Simulation summary

compound, space group, method, remark, net moment [μB/formula unit]
Co4Rh, No. 87, DFT-HSE06, -, 8.82
OsInGa2, P-421m, r2SCAN+rVV10, -, 0.00
PtCo5Fe4, No. 65, DFT (LDA), doubtful; another spin order may be lower, 6.81
WSb2O6, No. 7, DFT-r2SCAN, -, 0.00
Ru2PtCoAl, I4mm, DFT-PBE, doubtful: it relaxed to a cell whose proportions differ from the given one's by over 8%; another spin order may be lower, 2.05
orthorhombic inverse perovskite Ca3SiO, No. 62, DFT-r2SCAN, -, 0.00
MnMo5O12, P-1, r2SCAN+U, -, 13.00
ZnSb2, No. 98, r2SCAN+rVV10, -, 0.00
MnMo2Y, No. 11, DFT-r2SCAN, -, 0.00
Rb2SeS4, No. 12, r2SCAN+rVV10, -, 0.00
NiCo, No. 166, DFT-r2SCAN, -, 2.6
RbNdO2, R-3m, DFT-r2SCAN, 4f moments left out, 0.00
SnHf2N MAX phase, -, DFT-r2SCAN, -, 0.00
NiHoSb2, No. 129, DFT-r2SCAN, 4f moments left out, 0.00
TiPt2Cd, Pmmn, DFT-r2SCAN, -, 0.00
La6Zn2O10(O2), Cm, DFT-r2SCAN, -, 0.00
L11 CuNi, -, RPBE, -, 0.14
VGa2O4, No. 74, DFT-r2SCAN, -, 0.00
V2Co4Si3Ge, No. 38, DFT-HSE06, another spin order may be lower, 6.05
Ni2Pt2Fe3, No. 2, HSE03, "doubtful: the cells may be in different spin or electronic states, so their differences needn't come from the stated change; another spin order may be lower", 11.85
NiMgO3, No. 161, r2SCAN+U, -, 0.00
Ba2Zn4Mn2As2Te5, I-4m2, r2SCAN+rVV10, -, 0.00
PdK2As2, No. 63, DFT-PBE, -, 0.00
AlPtTh, No. 189, DFT-r2SCAN, -, 0.00